{"compound": "Ag2SiAs2", "space_group": "I-42d", "system": "(101) surface", "method": "DFT (r2SCAN)", "surface energy [J/m²]": 0.49}
{"compound": "tetragonal InMg3Pd2", "space_group": "P4/mmm, no. 123", "method": "MACE-MPA-0 (machine-learned potential)", "energy of formation [eV per atom]": -0.54}
{"compound": "trigonal In2Pd3Y", "space_group": "P-3m1, no. 164", "method": "DFT (r2SCAN)", "colour CIELAB (L*)": 75, "colour CIELAB (a*)": 3, "colour CIELAB (b*)": 16, "colour CIELAB (C*)": 17}
{"compound": "HfZrGa2", "space_group": "I41md", "method": "DFT (r2SCAN)", "remark": "metallic, and in good metals electrons carry most of the heat", "bulk over shear modulus": 1.51, "longitudinal sound speed [km/s]": 5.17, "transverse sound speed [km/s]": 3.07, "mean sound speed [km/s]": 3.40, "Debye temperature [K]": 380, "minimum lattice thermal conductivity [W/(m K)]": 0.89}
{"compound": "Ba2ZnBi5", "space_group": "I4mm", "method": "r²SCAN+rVV10", "mean Bader basin volume (Ba) [Å³]": 28.5, "mean Bader basin volume (Zn) [Å³]": 24.2, "mean Bader basin volume (Bi) [Å³]": 38.3}
{"compound": "tetragonal Br2Cl4Rb2Zr", "space_group": "I4/m, no. 87", "method": "DFT (r2SCAN)", "lowest optical phonon at the zone centre (negative if imaginary) [cm⁻¹]": 33.08}
{"compound": "monoclinic BaCaF7Ni", "space_group": "P21/c, no. 14", "method": "r²SCAN+U", "mean Bader charge (Ba) [e]": 1.76, "mean Bader charge (Ca) [e]": 1.69, "mean Bader charge (Ni) [e]": 1.73, "mean Bader charge (F) [e]": -0.74}
{"compound": "orthorhombic Al2Au7Cu2", "space_group": "Immm, no. 71", "method": "DFT (r2SCAN)", "permittivity at 633 nm (ε1)": -13, "permittivity at 633 nm (ε2)": 11}